First-principles data

According to r²SCAN, BaSr$_{2}$Hf$_{2}$O$_{7}$ [I4/mmm, #139] has an electron Frohlich coupling of 2.91, an electron polaron binding of 178 meV, an electron polaron mass of 1.3 m_e, a hole Frohlich coupling of 4.77, a hole polaron binding of 296 meV and a mean longitudinal polar phonon of 58 meV. According to r2SCAN shifted to the HSE06 gap, NaMg$_{3}$(HAsO$_{4}$)$_{2}$(AsO$_{4}$) [C2/c, #15] has an onset of direct absorption at 1 per μm of 5.87 eV, a calculated onset above band gap of 0.17 eV, an onset of direct absorption at 10 per μm of 6.78 eV, a direct absorption at 589 nm of 0.00 per μm and an efficiency of an ideal solar cell 0.5 μm thick by direct absorption of 0.0 %. At the r²SCAN level, CaGa4O7 [Pmn21] shows a mean Bader basin volume (Ca) of 15.9 Å³, a mean Bader basin volume (Ga) of 8.9 Å³ and a mean Bader basin volume (O) of 16.8 Å³. At the r²SCAN level, La$_{3}$Y$_{4}$In$_{4}$ [Immm, #71] shows a nearest neighbours (In–In) of 3.04 Å, a nearest neighbours (Y–In) of 3.08 Å and a nearest neighbours (La–In) of 3.50 Å. According to r2SCAN with HSE06 band edges, Sn on Bi's site in Ca2BiO2(AsO4) [Cmc21] (in the growth that favours it most) has a formation energy with Fermi level at valence band top (charge +1) of -0.49 eV, a formation energy with Fermi level at valence band top (charge 0) of 1.54 eV and a formation energy with Fermi level at valence band top (charge -1) of 3.93 eV. According to r2SCAN+rVV10, tetragonal GeP [I4mm] has a resistivity times mean free path, ρλ (in the basal plane) of 7.986 10⁻¹⁶ Ω m² and a resistivity times mean free path, ρλ (along c) of 65.36 10⁻¹⁶ Ω m². According to r2SCAN+rVV10, CaIr$_{4}$Bi$_{12}$ [Im$\bar{3}$, #204] has a bulk modulus of 87 GPa. At the r2SCAN+rVV10 with HSE06 band edges level, Fm$\bar{3}$m Ag (100) on top of I4mm Pb$_{2}$ZrTiO$_{6}$ (110) [perovskite (100)] (remark: this method failed a lab check: a barrier's change between two metals on one substrate) shows a hole barrier of 2.69 eV. According to r2SCAN+rVV10, La2Ni2Te [P-6m2] has a mean Bader basin volume (La) of 23.2 Å³, a mean Bader basin volume (Ni) of 19.0 Å³ and a mean Bader basin volume (Te) of 40.2 Å³. At the r²SCAN level, half-Heusler TiPdSb shows a nearest neighbours (Pd–Sb) of 2.70 Å and a nearest neighbours (Ti–Pd) of 2.70 Å. According to r2SCAN+rVV10, a-Nb$_{2}$O$_{5}$–TiO$_{2}$–ZrO$_{2}$ (21.2 mol% Nb$_{2}$O$_{5}$, 42.4 mol% TiO$_{2}$, 36.4 mol% ZrO$_{2}$) (remark: a learned potential made the glass; this method failed its lab check; its conductivities tend to be low) has a Allen-Feldman thermal conductivity (600 K) of 1.13 W/(m K). According to r2SCAN+U, Mn$_{2}$ZrF$_{8}$ [C2/m, #12] has a mean electron effective mass of 13.00 electron masses. At the r2SCAN+rVV10 level, the (10-17) surface of Ta5W2 [R-3m] shows a work function of 4.94 eV. At the vdW-DF2 level, GaAl$_{3}$N$_{2}$P$_{2}$ [P3m1, #156] (+4.5% (0001) biaxial strain) shows an energy relative to the unstrained cell of 37.91 meV/atom and a mean in-plane stress, positive in tension of 7.621 GPa. At the r2SCAN+rVV10 level, the (010) face of K$_{2}$CuNbS$_{4}$ [Fddd, #70] (2 S termination above K$_{2}$CuNb, from the bulk band edges) shows a surface ionization energy of 5.52 eV. At the r²SCAN level, Zr2Rh3Zn2 [C2/m] shows an elastic constant (C44) of 43.0 GPa, an elastic constant (C55) of 62.3 GPa, an elastic constant (C66) of 50.3 GPa, an elastic constant (C15) of 19.4 GPa, an elastic constant (C25) of 12.7 GPa and an elastic constant (C35) of 19.8 GPa.